DFT results

* tetragonal C1 N3 Nb2 Ti2 (110) (P4/mmm), 8.6 Å slab: PBEsol+DMFT electronic specific heat coefficient 8.336 mJ/(mol K²)
* RhAl2 (Fm-3m): PBEsol+DMFT electronic specific heat coefficient 3.429 mJ/(mol K²)
* rhombohedral C4 Ti2 V1 W1 (R-3m): PBEsol+DMFT electronic specific heat coefficient 7.768 mJ/(mol K²)
* monoclinic S2 Se4 V2 Zr1 (C2/m): PBEsol+DMFT electronic specific heat coefficient 34.668 mJ/(mol K²)
* HfTa2Nb2, (0001) film, about 10 Å thick (on the ordered crystal's own axes), with Mo for the outermost Ta: PBEsol+DMFT electronic specific heat coefficient 14.990 mJ/(mol K²)
* V3SnGe5 (C2): PBEsol+DMFT electronic specific heat coefficient 25.785 mJ/(mol K²)
* Ti4GeN2O (Amm2): PBEsol+DMFT electronic specific heat coefficient 12.248 mJ/(mol K²)
* Nb2AlC MAX phase (P6_3/mmc), [11-20] axis strained by +3.6%, remaining dimensions unchanged: PBEsol+DMFT electronic specific heat coefficient 4.540 mJ/(mol K²) [experimental value: unstrained Nb2AlC (MAX phase, P63/mmc): Sommerfeld coefficient = 6 mJ/(mol K²) (low-temperature heat capacity)]
* Co1 Ga1 Ge1, (110) thin film, ca. 10 Å thick, in the ordered crystal's own setting, outermost Co sites occupied by Fe: PBEsol+DMFT electronic specific heat coefficient 11.316 mJ/(mol K²)
* tetragonal Co1 O1 Y3 (P4/mbm): PBEsol+DMFT electronic specific heat coefficient 12.390 mJ/(mol K²)
* orthorhombic Nb1 Ni1 Ta1 (Ima2): PBEsol+DMFT electronic specific heat coefficient 9.273 mJ/(mol K²)
* trigonal Cr1 La1 N2 (P3_121): PBEsol+DMFT electronic specific heat coefficient 9.720 mJ/(mol K²)